Task: estimate the r2SCAN result for cubic Pa2Rh6B [Fm-3m].
Answer: net spin moment 0.00 μ_B/atom

Q: What does r2SCAN give for BaPa2O6 [Fm-3m]?
A: The net spin moment is 0.00 μ_B/atom.

Task: estimate the r2SCAN result for tetragonal W4Ir [I4/m].
Answer: net spin moment 0.00 μ_B/atom

Q: What does r²SCAN+rVV10 give for tetragonal Sr2Mn3P2S2 [P4/nmm]?
A: The net spin moment is 0.00 μ_B/atom.

Q: What does PBE give for Sc5B6C6 [P-31m]?
A: The net spin moment is 0.00 μ_B/atom.

Q: What does r2SCAN give for tetragonal vanadyl molybdate [P4/n]?
A: The net spin moment is 0.14 μ_B/atom.

Task: estimate the r2SCAN result for tetragonal CsBa2Nb4N8 [I4/mmm].
Answer: net spin moment 0.00 μ_B/atom

Task: estimate the PBE result for cubic LiPd2Tl [Fm-3m].
Answer: net spin moment 0.00 μ_B/atom

Q: What does HSE06 give for orthorhombic Na2Cu2PH [Pmmn]?
A: The net spin moment is 0.00 μ_B/atom.

Q: What does r²SCAN+rVV10 give for cubic lead scandium tantalum oxide?
A: The net spin moment is 0.00 μ_B/atom.

Q: What does r²SCAN+rVV10 give for La2C [P-3m1]?
A: The net spin moment is 0.00 μ_B/atom.

Q: What does r2SCAN give for orthorhombic FeNiB [Ima2]?
A: The net spin moment is 0.90 μ_B/atom.